DFT results

Task: estimate the r2SCAN+rVV10 result for the potassium protactinium neptunium selenide K2Pa2NpSe6 (C2/m).
Answer: main component Vzz of the EFG tensor at K -1.14 ×10²¹ V/m², K quadrupolar asymmetry parameter ηQ 0.06, modulus of the potassium nuclear quadrupole coupling e²Qq/h 1.67 MHz and highest pure quadrupole resonance frequency of potassium 0.833 MHz

Q: What does r2SCAN give for HfGa2 intermetallic (Imma)?
A: The DOS at EF is 0.18 per eV per atom.

Q: What does r2SCAN+rVV10 give for PaSe2S (P21/m)?
A: The magnetization is 0.033 T and the DOS spin polarization at EF is 66 %.

Q: What does SevenNet-0 (machine-learned potential) give for the silver copper fluoride AgCuF6 (R-3)?
A: The E_f is -1.14 eV per atom.

Task: estimate the r2SCAN result for the cobalt aluminum silicide CoAl6Si2 (P-62m).
Answer: DOS at EF 0.18 per eV per atom

Task: estimate the r2SCAN result for Sc4Rh2Ir intermetallic (R-3m).
Answer: mean Bader effective charge QB of Sc 1.51 e, mean Bader effective charge QB of Rh -2.07 e and mean Bader effective charge QB of Ir -1.90 e

Q: What does vdW-DF-cx give for CdZn intermetallic (Pm-3m) (remark: doubtful: the cell is unstable against strain in DFT)?
A: The single-crystal elastic constant C11 is 66.29 GPa, the single-crystal elastic constant C12 is 90.75 GPa and the single-crystal elastic constant C44 is 2.23 GPa.

Task: estimate the r2SCAN + SOC result for the lithium rhodium silicide LiRh2Si2 (P4/mbm) (remark: The undoped crystal's own electrons and holes change the coefficient by 10 μV/K or more up to 10²¹ per cm³ at 300 K, up to 10²¹ at 600 K and up to 10²¹ at 900 K, and the second set's often at heavier doping and lower temperature too. Those values hang on the overlap, and on giving electrons and holes the same relaxation time. HSE06 gives these bands no gap).
Answer: undoped electrical conductivity over relaxation time at room temperature 360 ×10¹⁸ per Ω m s, undoped electrical conductivity over relaxation time at 600 K 370 ×10¹⁸ per Ω m s and undoped electrical conductivity over relaxation time at 900 K 370 ×10¹⁸ per Ω m s